formula & space group & method & remark & result \\
\hline
tetragonal Cu₆Si & P4/mmm, #123 & DFT-LDA & - & volume of the unit cell 84.03 Å³; number of formula units Z 1 \\
C9H9NO5S & P-1 & r²SCAN+rVV10 & - & volume of the unit cell 462.5 Å³; number of atoms in the cell 50 \\
PbFe2O4 & Ama2 & MACE-MPA-0 (machine-learned potential) & not the ground state & volume of the unit cell 468.3 Å³; number of atoms in the cell 28 \\
monoclinic Sr₂Bi₂O₂Se₃ & C2/m, #12 & HSE & - & volume of the unit cell (18 atoms) 446.4 Å³; volume per atom 24.80 Å³ \\
RhSn & P213 & PET-OMAD-S (machine-learned potential) & - & volume of the unit cell (Z = 4) 134.5 Å³ \\
KTl2Ag3S3 & P21/m & r²SCAN+rVV10 & - & volume of the unit cell (Z = 2) 450.4 Å³ \\
L11 CoPt & - & SevenNet-0 (machine-learned potential) & - & volume of the unit cell (hexagonal axes, 6 atoms) 82.31 Å³ \\
tetragonal PbU₂O₂ & I4/mmm, #139 & r²SCAN & - & volume of the unit cell (Z = 2) 204.8 Å³ \\
hexagonal La₂In₂I & P6₃/mmc, #194 & GGA-PBE & - & volume of the unit cell (Z = 2) 328.3 Å³ \\
rhombohedral Bi & R-3m & GGA-PBE & - & volume of the unit cell (hexagonal axes, 6 atoms) 223.4 Å³ \\
orthorhombic Ca₃SiO & Imma, #74 & GGA-PBE & - & volume of the unit cell (20 atoms) 422.6 Å³; volume per atom 21.13 Å³ \\
orthorhombic Ac₄GeTe₃ & Cmmm, #65 & r²SCAN+rVV10 & - & volume of the unit cell 590.4 Å³; number of atoms in the cell 16; volume per atom 36.90 Å³ \\
GeSb2Se2Te2 & R-3m & r²SCAN & - & volume of the unit cell (hexagonal axes, 21 atoms) 563.6 Å³ \\
Ru11Ir & Pmm2 & GFN1-xTB (tight binding) & - & volume of the unit cell (Z = 1) 169.6 Å³; volume per atom 14.13 Å³ \\
rhombohedral Ba₂RhNi₂ & R3̄m, #166 & SevenNet-0 (machine-learned potential) & - & volume of the unit cell (hexagonal axes) 481.1 Å³; number of atoms in the cell 15 \\
tetragonal AuGaSe₂ & I4̄2m, #121 & GGA-PBE & - & volume of the unit cell (Z = 4) 539.3 Å³ \\
tetragonal GaAl₂AsN₄ & I4̄2m, #121 & PET-MAD-S 1.6 (machine-learned potential) & - & volume of the unit cell 185.5 Å³; number of formula units Z 2 \\
cubic Cs₂RbAsF₆ & Fm3̄m, #225 & HSE & - & volume of the unit cell 859.8 Å³; number of formula units Z 4 \\
rhombohedral Na₄Cu₃FeO₈ & R3̄m, #166 & r²SCAN & - & volume of the unit cell (hexagonal axes) 488.2 Å³; number of formula units Z 3; volume per atom 10.17 Å³ \\
melilite Sr₂CoGe₂O₇ & - & r²SCAN+U & - & volume of the unit cell (Z = 2) 356.6 Å³; volume per atom 14.86 Å³ \\
ZrTiSiGe & P21/m & GGA-PBEsol & - & volume of the unit cell (8 atoms) 131.4 Å³ \\
RbTaF6 & Fm-3m & GGA-PBEsol & - & volume of the unit cell 835.7 Å³; number of formula units Z 4 \\
triclinic Sc₁₀MnRu & P1̄, #2 & MACE-MPA-0 (machine-learned potential) & - & volume of the unit cell (Z = 1) 267.4 Å³ \\
orthorhombic InAlPAs & Pmm2, #25 & DFT-LDA & - & volume of the unit cell 188.4 Å³; number of atoms in the cell 8; volume per atom 23.55 Å³ \\